When AsMg₃P₂Y (Pnma, #62) is calculated with r²SCAN+rVV10, the enthalpy of formation is -1.02 eV per atom.

When RuCoNiAl3 (P3m1) is calculated with hybrid DFT (HSE06) (remark: doubtful: it includes the strain energy of another functional's geometry), the enthalpy of formation is -0.69 eV per atom.

When CdK₂Rb₂Sb₂ (R3̄m, #166) is calculated with r²SCAN+rVV10, the enthalpy of formation is -0.52 eV per atom.

When GaPdPtTi (I4̄m2, #119) is calculated with DFT (r2SCAN), the enthalpy of formation is -0.79 eV per atom.

When Mg₂Sc₃Zn₂ (C2/m, #12) is calculated with DFT (r2SCAN), the enthalpy of formation is -0.18 eV per atom.

When BeMg₃₂Rh₃₁Si₃₂ (Cm, #8) (spin-unpolarized) is calculated with DFT (r2SCAN), the enthalpy of formation is -0.72 eV per atom.

When CuSiSr₂ (Amm2, #38) is calculated with DFT (r2SCAN), the enthalpy of formation is -0.30 eV per atom.

When F₈Hg₂Ni (C2/m, #12) is calculated with r²SCAN+U+rVV10, the enthalpy of formation is -1.60 eV per atom.

When As₂B₃InSb₂ (R3m, #160) is calculated with LAK (remark: doubtful: it includes the strain energy of another functional's geometry), the enthalpy of formation is 0.25 eV per atom.

When In₄Pt₁₃Sc₆ (Im3̄m, #229) is calculated with DFT (r2SCAN), the enthalpy of formation is -0.94 eV per atom.

When C₂NbSi (Pmc2₁, #26) is calculated with DFT-PBEsol, the enthalpy of formation is 0.07 eV per atom.

We ran DFT (r2SCAN) on FeMn₂NiO₆ (R3, #146) (remark: not the ground state) and found that its enthalpy of formation is -1.77 eV per atom.

We ran DFT (r2SCAN) on B₈Nb₇Ru₆ (P6/m, #175) and found that its enthalpy of formation is -0.67 eV per atom.

When filled skutterudite Fe₄LaP₁₂ is calculated with DFT (r2SCAN), the enthalpy of formation is -0.56 eV per atom.

We ran DFT (r2SCAN) on GdLiSn₂ (Cmcm, #63) and found that its enthalpy of formation is -0.53 eV per atom.

We ran r²SCAN+U on LaO₁₂Sr₃V₄ (I4/m, #87) and found that its enthalpy of formation is -3.05 eV per atom.

When Ba₄GeS₇SeSn (P1, #1) is calculated with MACE-MPA-0+D3(BJ) (machine-learned potential), the enthalpy of formation is -1.55 eV per atom.

We ran r²SCAN+U on F₆FeGaIn (C2, #5) and found that its enthalpy of formation is -2.52 eV per atom.

We ran r²SCAN0 on Ag2GeS3 (Cmc21) and found that its enthalpy of formation is -0.37 eV per atom. Experiment gives it a formation enthalpy of -198 kJ/mol (298 K, EMF).

We ran PET-MAD-S 1.6 (machine-learned potential) on BaIn₄P₄Sr₃ (I4mm, #107) and found that its enthalpy of formation is -0.85 eV per atom.

When AgMgSiTe₃ (C2/m, #12) is calculated with r²SCAN+rVV10, the enthalpy of formation is -0.37 eV per atom.

When HfZrMoS6 (P-31m) is calculated with vdW-DF-cx (remark: doubtful: it includes the strain energy of another functional's geometry), the enthalpy of formation is -1.43 eV per atom.

We ran DFT (r2SCAN) on AuFeTi₂ (P4/mmm, #123) and found that its enthalpy of formation is -0.33 eV per atom.

We ran DFT (r2SCAN) on TaTi₃Zn (C2/m, #12) and found that its enthalpy of formation is -0.04 eV per atom.

We ran DFT (r2SCAN) on PtZr4C2Cl3 (R-3m) and found that its enthalpy of formation is -1.39 eV per atom.

We ran hybrid DFT (HSE06) on SnTaTi₂ (Fm3̄m, #225) (remark: doubtful: it includes the strain energy of another functional's geometry) and found that its enthalpy of formation is -0.21 eV per atom.

We ran SevenNet-0 (machine-learned potential) on Al₂Co₂CuIn₂Ni (Pm, #6) ((2,2) superlattice) and found that its enthalpy of formation is -0.24 eV per atom.

We ran hybrid DFT (HSE06) on CuLa₃ (Imm2, #44) (remark: doubtful: it includes the strain energy of another functional's geometry) and found that its enthalpy of formation is -0.03 eV per atom.

We ran hybrid DFT (HSE06) on Au₄Li₃Zn (P4/mmm, #123) (remark: doubtful: it includes the strain energy of another functional's geometry) and found that its enthalpy of formation is -0.45 eV per atom.

When WMoRuPt (Ama2) is calculated with SG4, the enthalpy of formation is -0.02 eV per atom.

We ran DFT (r2SCAN) on B₆CeCr₂ (Immm, #71) and found that its enthalpy of formation is -0.58 eV per atom.

When AgInNi₂Sb (P3m1, #156) is calculated with PET-OMat-S (machine-learned potential), the enthalpy of formation is -0.10 eV per atom.